tetragonal In₂AlSb₃ (No. 119), magnesium on the indium site (Mg_In) by HSE06 -> (0/-) thermodynamic transition level above the valence band edge 0.02 eV, (0/-) thermodynamic transition level below the conduction band edge 0.91 eV
β-GaS (P63/mmc), P on S's site by DD-RSH-CAM (remark: further charges may be stable) -> (0/-) thermodynamic transition level above the valence band edge 0.85 eV, (0/-) thermodynamic transition level below the conduction band edge 1.84 eV
triclinic C₈H₁₃CdCl₂N₅O₄ (No. 2), hydrogen vacancy defect (Vac_H) by DD-RSH-CAM -> (+/-) thermodynamic transition level above the valence band edge 3.18 eV, (+/-) thermodynamic transition level below the conduction band edge 3.11 eV
brownmillerite Sr₂ScGaO₅, oxygen vacancy defect (Vac_O), site 8c at 0.01 0.75 0.25 by r2SCAN with HSE06 band edges (remark: further charges may be stable) -> (2+/+) thermodynamic transition level above the valence band edge 3.04 eV, (2+/+) thermodynamic transition level below the conduction band edge 1.47 eV, (+/0) thermodynamic transition level above the valence band edge 4.07 eV, (+/0) thermodynamic transition level below the conduction band edge 0.43 eV
c-In₂O₃, carbon–hydrogen defect pair (C_O–Hᵢ) by PBE0 (remark: C_O–H_i(+7) may not be converged; the host may rearrange around C_O–H_i(+5); C_O–H_i(+5) may not be converged) -> (7+/5+) thermodynamic transition level above the valence band edge 1.52 eV
rhombohedral BiSb₃Te₆ (No. 166), interstitial antimony (Sbᵢ) by r2SCAN+rVV10 with HSE06 band edges (remark: further charges may be stable) -> (3+/+) thermodynamic transition level above the valence band edge 0.45 eV, (3+/+) thermodynamic transition level below the conduction band edge 0.08 eV
melt-quenched amorphous Ta–O (28.6 at.% Ta and 71.4 at.% O), cerium on the tantalum site (Ce_Ta), mean over sites by r2SCAN (remark: the same calculation in HSE06 failed its lab check; a learned potential made the glass) -> (0/-) thermodynamic transition level above the valence band edge 0.36 eV, (-/2-) thermodynamic transition level above the valence band edge 2.82 eV
monoclinic MgP₂O₆ (No. 15), oxygen vacancy defect (Vac_O), site 8f at 0.03 0.38 0.4 by HSE06 (remark: further charges may be stable) -> (2+/+) thermodynamic transition level above the valence band edge 1.46 eV, (2+/+) thermodynamic transition level below the conduction band edge 6.28 eV, (+/0) thermodynamic transition level above the valence band edge 1.93 eV, (+/0) thermodynamic transition level below the conduction band edge 5.81 eV
wurtzite AlN (P63mc), Ga on Al's site next to Mg on Al's site by PBE0 -> (0/-) thermodynamic transition level above the valence band edge 1.08 eV
α-quartz SiO₂, hafnium–sulfur defect pair (Hf_Si–S_O) by PBE0 (remark: the host may rearrange around Hf_Si–S_O(+2)) -> (2+/+) thermodynamic transition level above the valence band edge 1.47 eV
Sn2P2Se6 (P21/c), Sb on Se's site, site 4e at 0.29 0.7 0.96 by HSE06 -> (3+/-) thermodynamic transition level above the valence band edge 0.62 eV, (3+/-) thermodynamic transition level below the conduction band edge 1.09 eV
rock-salt BaS, oxygen on the sulfur site (O_S) by DD-RSH-CAM (remark: further charges may be stable) -> (2+/0) thermodynamic transition level above the valence band edge 1.23 eV, (2+/0) thermodynamic transition level below the conduction band edge 2.66 eV